CrO3 (space group Ama2, No. 40) by DFT (r2SCAN) -> net magnetic moment μ 0.0 μ_B/atom